Within r2SCAN with HSE06 band edges, Lu on Ta's site in M'-LuTaO4 in P2/c (in the growth that favours it most) (remark: further charges may be stable) is found to have a formation energy with Fermi level at valence band top (charge 0) of 3.47 eV, a formation energy with Fermi level at valence band top (charge -1) of 4.54 eV and a formation energy with Fermi level at valence band top (charge -2) of 6.29 eV.

CsPrCdSe3 in Cmcm was studied in r2SCAN+rVV10, where its electrons per atom (filled shells, Cs 5p) equals 6.0, its band centre from the valence band top (filled shells, Cs 5p) equals -7.76 eV, its electrons per atom (filled shells, Pr 5d) equals 1.9, its electrons per atom (filled shells, Cd 4d) equals 10, its band centre from the valence band top (filled shells, Cd 4d) equals -7.99 eV and its electrons per atom (filled shells, Se 4p) equals 4.9.

Within r2SCAN+U, an AsCo<sub>3</sub>O<sub>8</sub>(001) slab in C2/m (outermost layer a half-occupied layer of As, subsurface 3 O) is found to have an outer atoms move out from slab middle (As) of -0.05 Å.

Within r2SCAN+rVV10, amorphous Sn44Zn30Si14In12 oxide (remark: a learned potential made the glass; this method failed its lab check; its conductivities tend to be low) is found to have a Allen-Feldman thermal conductivity (600 K) of 0.831 W/(m K).

Within DD-RSH-CAM with spin-orbit coupling, ZnAlAsS in Pmm2 is found to have a calculated excess of the least direct gap over the band gap by DD-RSH-CAM of 0.14 eV.

KPS<sub>4</sub>Sn in P2<sub>1</sub>/c was studied in r2SCAN meta-GGA, where its electrons per atom (filled shells, K 3p) equals 6.0, its band centre from the valence band top (filled shells, K 3p) equals -13.59 eV, its electrons per atom (filled shells, Sn 5s) equals 1.9, its band centre from the valence band top (filled shells, Sn 5s) equals -4.92 eV, its electrons per atom (filled shells, Sn 5p) equals 1.6 and its electrons per atom (filled shells, P 3p) equals 2.8.

GeSi6C in P3m1 (+1.5% biaxial strain in the (0001) plane, other dimensions held) was studied in r2SCAN meta-GGA, where its lowest optical phonon at the zone centre (negative if imaginary) equals 75.26 cm⁻¹.

Within r2SCAN+rVV10, Ba<sub>5</sub>SrTe<sub>6</sub> in C2/m (absolute temperature 300 K) is found to have a frequency below which heat is carried (50%) of 46 cm-1 and a frequency below which heat is carried (90%) of 79 cm-1.

Within r2SCAN meta-GGA, SrPt2In3 in Cmcm is found to have a plasma frequency of 4.31 eV, a rms Fermi velocity of 6.77 ×10⁵ m/s, a resistivity times mean free path of 19.0 ×10⁻¹⁶ Ω m², a lowest plasma frequency of 3.10 eV, a highest plasma frequency of 5.03 eV and a resistivity times mean free path along best axis of 14.5 ×10⁻¹⁶ Ω m².

A nitrogen interstitial in 2H-aluminum nitride (at the allowed chemical potentials that minimize its formation energy) was studied in r2SCAN with HSE06 band edges, where its formation energy with Fermi level in mid gap equals 5.91 eV.

Within r2SCAN meta-GGA, alpha-quartz-type boron arsenate (remark: signs depend on the cell's orientation) is found to have an electrons' part of the Pockels coefficient (r11) of -0.84 pm/V and an electrons' part of the Pockels coefficient (r41) of 0.00 pm/V.

Within rVV10, NbCo in P4/mmm is found to have a density of states within about 0.4 eV of the Fermi level of 1.233 states/eV per atom.

Within r2SCAN meta-GGA, AsSTi in Immm is found to have an electrons per atom (filled shells, Ti 3d) of 2.8, a band centre from the Fermi level (filled shells, Ti 3d) of -2.52 eV, an electrons per atom (filled shells, As 4s) of 1.6, a band centre from the Fermi level (filled shells, As 4s) of -11.07 eV, an electrons per atom (filled shells, As 4p) of 3.5 and a band centre from the Fermi level (filled shells, As 4p) of -3.43 eV.

BeGeN<sub>2</sub> in Pna2<sub>1</sub> was studied in r2SCAN meta-GGA, where its density equals 4.96 g/cm³, its energy above competing phases equals -161 meV/atom and its cohesive energy equals 5.08 eV/atom.

SeTeTi in P2<sub>1</sub>/m was studied in r2SCAN+rVV10, where its shear modulus equals 19.6 GPa, its Young's modulus equals 48.0 GPa, its Poisson ratio equals 0.22, its density equals 5.60 g/cm³, its hydrostatic bulk modulus equals 23.5 GPa and its universal anisotropy index equals 2.7. When SeTeTi (CdI2 type, P-3m1) is measured, the density is 5.79 g/cm³ (X-ray diffraction).

Within r2SCAN meta-GGA, Li4ReO5 in P-1 is found to have an electron mass (at 3° from [11−1]) of 2.4 m_e, an electron mass (at 19° from [111]) of 3.9 m_e and an electron mass (at 18° from [1−10]) of 17 m_e.

Within r2SCAN+U, Ba3Cr(BO3)3 in R-3 is found to have a mean Bader basin volume (Ba) of 23.0 Å³, a mean Bader basin volume (Cr) of 7.9 Å³, a mean Bader basin volume (B) of 1.5 Å³ and a mean Bader basin volume (O) of 14.4 Å³.

Within r2SCAN meta-GGA, W at infinite dilution in GeIrMn<sub>3</sub> in P2<sub>1</sub>3 (remark: it replaces Mn) is found to have a heat of solution at saturation of 0.99 eV, a change of volume of 0.1 Å³ per solute atom and a solute moment of -0.2 μB.

As<sub>2</sub>CuLu in P4/nmm was studied in r2SCAN meta-GGA, where its interband ε2 (0.5 eV) equals 28, its interband ε2 (0.75 eV) equals 20, its interband ε2 (1 eV) equals 13, its interband ε2 (1.25 eV) equals 11, its interband ε2 (1.5 eV) equals 11 and its interband ε2 (2 eV) equals 13.

Ag<sub>2</sub>Ga<sub>4</sub>Sr<sub>3</sub> in C2/m was studied in r2SCAN meta-GGA, where its elastic constant (C44) equals 33.2 GPa, its elastic constant (C55) equals 15.1 GPa, its elastic constant (C66) equals 30.8 GPa, its elastic constant (C15) equals -15.5 GPa, its elastic constant (C25) equals 0.7 GPa and its elastic constant (C35) equals -18.8 GPa.

Cl<sub>4</sub>ITl in Fddd was studied in HSE06 hybrid DFT, where its calculated least direct gap equals 3.07 eV, its calculated band gap with spin-orbit coupling equals 2.58 eV and its calculated least direct gap with spin-orbit coupling equals 3.05 eV.

EuO<sub>4</sub>PRb in Pnma was studied in r2SCAN meta-GGA, where its elastic constant (C44) equals 12.6 GPa, its elastic constant (C55) equals 21.4 GPa and its elastic constant (C66) equals 31.6 GPa.

Within RPA@PBEsol, FeRuCoNi in Fmmm (remark: doubtful: it includes the strain energy of another functional's geometry) is found to have an energy of mixing from Ru2CoNi and Fe2CoNi in the Pmmm structure of 12.86 meV/atom.

Within r2SCAN+U, Li<sub>3</sub>Nb<sub>4</sub>O<sub>12</sub>V in P1 is found to have a field gradient Vzz (V) of 1.15 ×10²¹ V/m², a field gradient's asymmetry (V) of 0.31, a quadrupole coupling size (V) of 1.45 MHz and a highest NQR line (V) of 0.307 MHz.